Calculated properties

| Crystal | Symmetry | Functional | Result |
|---|---|---|---|
| Ba2RuNbO6 | Fm-3m | revPBE | conventional cell volume (Z = 4) 552.2 Å³ |
| rhombohedral HgTl4P2 | #166 | r2SCAN | unit cell volume (hexagonal axes, Z = 3) 629.8 Å³ |
| monoclinic Sm2Gd2Cu2TiO10 | #14 | r²SCAN+U | cell volume 419.6 Å³; number of atoms in the cell 34; volume per atom 12.34 Å³ |
| orthorhombic Ni3B | #62 | PBEsol | cell volume V 145.4 Å³; number of formula units Z 4; volume per atom 9.090 Å³ |
| CaC2-type BaC2 | - | r2SCAN | volume of the unit cell (6 atoms) 138.8 Å³ |
| rhombohedral AlNpO3 | #167 | r²SCAN+U | unit-cell volume (hexagonal axes, Z = 6) 319.2 Å³; volume per atom 10.64 Å³ |
| trigonal CoAg4Cu3 | #156 | PET-OMat-S (machine-learned potential) | volume of the conventional unit cell (Z = 1) 118.9 Å³ |
| hexagonal ZrTe2 | #186 | r²SCAN+rVV10 | conventional cell volume 375.6 Å³; number of atoms in the cell 12 |
| CaAg2ZnF8 | P-1 | r2SCAN | cell volume V 171.2 Å³; number of formula units Z 1 |
| YBiZrO4Cl2 | I4mm | r²SCAN+rVV10 | cell volume V 276.3 Å³; number of formula units Z 2 |
| rhombohedral BaVF6 | #148 | PET-OMat-S+D3(BJ) (machine-learned potential) | volume of the conventional unit cell (hexagonal axes) 344.1 Å³; number of atoms in the cell 24 |
| cubic Pd2AgZn | #225 | PBEsol | conventional cell volume (Z = 4) 235.4 Å³ |